Simulation summary

At the r2SCAN meta-GGA level, ZrAl2BaO6 (P4/mmm) shows a harmonic average of the effective mass of holes over crystal directions of 0.859 m0.